Calculated properties

Compound  Method  Remark  Kubo-Greenwood resistivity at 300 K [μΩ cm]
Ta<sub>53</sub>Zr<sub>47</sub> metallic glass  r²SCAN  a learned potential made the glass; some cells are partly ordered  140